DFT results

RbSn(SO4)2 (P-3) by DFT-r2SCAN -> electron mass (in the ab plane) 1.7 m_e, electron mass (along c) 2.5 m_e
Sc5Mg2Pt2In (P4/mbm) by DFT-r2SCAN -> reflectance (450 nm) 48 %, reflectance (550 nm) 50 %, reflectance (633 nm) 49 %, reflectance (650 nm) 49 %
La2Zn4Ga3Ge (P-4m2) by DFT-r2SCAN -> interband ε2 (3 eV) 18, interband ε2 (5 eV) 7.4
C10H9ClN2O6 (P-1) by r2SCAN+rVV10 -> electrons per atom (filled shells, C 2p) 2.7, band centre from the valence band top (filled shells, C 2p) -4.17 eV, electrons per atom (filled shells, H 1s) 0.7, band centre from the valence band top (filled shells, H 1s) -4.29 eV, electrons per atom (filled shells, O 2p) 4.4, band centre from the valence band top (filled shells, O 2p) -3.09 eV
Li2CuSiS4 (Pmn21) by DFT-HSE06 -> sizes of the largest moments within atomic spheres (Cu) 0.51 μB, sizes of the largest moments within atomic spheres (S) 0.10 μB
Tl2HgPuCl6 (R3) by r2SCAN+rVV10 -> energy of formation -1.5 eV per atom
Mo5W4Al (P4/mmm) by DFT-r2SCAN -> elastic constant C33 386.1 GPa, elastic constant C44 94.86 GPa, Poisson's ratio (Hill average) 0.308, longitudinal speed of sound in a polycrystal 5.589 km/s, transverse speed of sound in a polycrystal 2.946 km/s, elastic Debye temperature 391.9 K
Mn2ZnGa2 (C2/m) by DFT-r2SCAN -> resistivity times mean free path along worst axis 37.2 ×10⁻¹⁶ Ω m²
DySCl (P21/c), at 600 K by DFT-r2SCAN -> lattice thermal conductivity within one 100 nm grain (a) 0.85 W/(m K), lattice thermal conductivity within one 100 nm grain (b) 1.3 W/(m K), lattice thermal conductivity within one 100 nm grain (c) 1.4 W/(m K)
CaTiCl6 (R-3m) by WC (remark: doubtful: it relaxed to a cell whose proportions differ from the given one's by over 8%) -> volume 32 Å³ per atom
HfWO5 (P-1) by DFT-r2SCAN -> energy of formation -2.9 eV per atom
Y2MnPt3Ga4 (P-4m2) by DFT-r2SCAN -> states at the Fermi level per eV per atom of its element (Y 4d) 0.80, states at the Fermi level per eV per atom of its element (Mn 3d) 0.52, states at the Fermi level per eV per atom of its element (Pt 5d) 0.28, states at the Fermi level per eV per atom of its element (Ga 4s) 0.043, states at the Fermi level per eV per atom of its element (Ga 4p) 0.51
KCu2H3P2O8F2 (C2/m) by DFT-r2SCAN -> bulk modulus 47 GPa
PuZrB4 (P6/mmm) by DFT-r2SCAN -> plasma frequency 3.21 eV, rms Fermi velocity 3.77 ×10⁵ m/s, resistivity times mean free path 19.2 ×10⁻¹⁶ Ω m², lowest plasma frequency 3.11 eV, highest plasma frequency 3.26 eV, resistivity times mean free path along best axis 18.7 ×10⁻¹⁶ Ω m²
Li3Cl2At (Imm2) by DFT-HSE06 -> calculated smallest direct gap 4.219 eV, shear modulus (Hill average) 7.82 GPa, Young's modulus (Hill average) 20.79 GPa, Poisson's ratio (Hill average) 0.330, longitudinal speed of sound in a polycrystal 3.035 km/s, transverse speed of sound in a polycrystal 1.530 km/s
Mg3MoN3 (Cmcm), at 300 K by DFT-r2SCAN -> median free path (heat carriers) 45 nm, median speed (heat carriers) 4.1 km/s, median lifetime (heat carriers) 10 ps
Nb2InB (P63/mmc) by DFT-r2SCAN -> colour CIELAB (L*) 73, colour CIELAB (a*) 2, colour CIELAB (b*) -2, colour CIELAB (C*) 3
MoO3 (Pna21), F on O's site, site 4a at 0.25 0.27 0.04 by r2SCAN with HSE06 band edges (remark: further charges may be stable) -> unpaired electrons (charge +1) 0.00, unpaired electrons (charge 0) 1
Zr2CN (R-3m) by DFT-r2SCAN -> resistivity at 300 K 13 μΩ cm
vacancy-ordered double perovskite cesium tellurium bromide(331) surface (Fm-3m), terminated by 2 Br (out of CsBr3), with CsBr (out of CsBr3) and Te beneath, from the bulk band edges by r2SCAN+rVV10 -> surface electron affinity 4.3 eV
Ba5TaN5 (Pbcm) by r2SCAN shifted to the HSE06 gap -> refractive index at long wavelengths 2.48, electronic permittivity 6.13, refractive index at 589 nm 2.72, birefringence at long wavelengths 0.017, birefringence at 589 nm 0.030, onset of direct absorption at 1 per μm 2.43 eV
MgHgZn2Te4 (C2) by PBE0 (remark: doubtful: it includes the strain energy of another functional's geometry) -> energy relative to the I-42m order -5.501 meV/atom
pyrochlore-type lanthanum zirconate, zinc substitutional on zirconium, 1 in 8 by DFT-r2SCAN -> lattice constant a 10.78 Å, mean distance from the doped site to its 6 nearest neighbours 2.069 Å, change in volume per atom -0.905 %
trigonal La2O3 (0001)/tetragonal BaTiO3 (100) interface by r2SCAN+rVV10 with HSE06 band edges -> valence offset (film less substrate) 0.18 eV, conduction offset (film less substrate) 2.17 eV